Computed values

DFT-PBEsol gives orthorhombic Ta5Mn (#65) a cell volume of 197.6 Å³ and a number of atoms in the cell of 12. r2SCAN+rVV10 predicts that orthorhombic NbMoMn3P5 (#51) has a cell volume of 275.8 Å³ and a number of atoms in the cell of 20. DFT-PBEsol predicts that monoclinic Y2ScInN4 (#12) has a cell volume of 209.1 Å³ and a number of formula units Z of 2. rVV10 predicts that VSe2 (R3m) has a cell volume (hexagonal axes) of 188.4 Å³ and a number of formula units Z of 3. DFT-PBEsol gives trigonal ordered AgIn0.5Ga0.5Se2 (#164) a cell volume of 202.9 Å³ and a number of atoms in the cell of 8. DFT-r2SCAN gives orthorhombic Mn5RhAs3 (#38) a cell volume (Z = 2) of 279.0 Å³. DFT-PBEsol gives orthorhombic Cu4Cd2HfSnS8 (#38) a cell volume of 661.2 Å³ and a number of atoms in the cell of 32. PET-OMat-S (machine-learned potential) gives alpha-Sn a cell volume (8 atoms) of 294.6 Å³ and a volume per atom of 36.83 Å³. r2SCAN+rVV10 gives orthorhombic K2Cu3GaSe4 (#21) a cell volume of 430.6 Å³ and a number of atoms in the cell of 20. DFT-r2SCAN gives monoclinic Pd4Cu3Sn2 (#12) a cell volume (Z = 2) of 269.6 Å³. rev-vdW-DF2 gives Zr2PdZn (P4/mmm) a cell volume of 73.64 Å³ and a number of atoms in the cell of 4. DFT-r2SCAN gives cubic YbB6 (#221) a cell volume (7 atoms) of 69.44 Å³ and a volume per atom of 9.920 Å³.